- TiNbCu$_8$ (P4/m): MACE-MPA-0 (machine-learned potential) bulk elastic modulus 145 GPa